{"formula": "AgInTe4Zn2", "sg": "I-42m", "xc": "ensemble Monte Carlo (on r2SCAN's valleys corrected by HSE06)", "relative decrease in electron velocity between the peak-velocity field and twice that field [%]": 30, "maximum electron drift velocity [10⁷ cm/s]": 1.37, "field strength at which the electron drift velocity rises to 90% of its maximum [kV/cm]": 7.3, "μ_e along the field (Monte Carlo) [cm²/Vs]": 1900, "field strength at which the electron drift velocity v_d peaks [kV/cm]": 9.8, "mean electron energy ⟨E⟩ (F = 100 kV/cm) [eV]": 0.686}
{"formula": "GaP0.111Sb0.889", "sg": "F-43m", "case": "statistically disordered mixed crystal", "xc": "r2SCAN+rVV10", "mixing enthalpy ΔH_mix [meV per atom]": 19.0, "regular solution parameter Ω [eV per shared site]": 0.385, "density [g/cm^3]": 5.50, "excess volume relative to Vegard's law [%]": -0.1}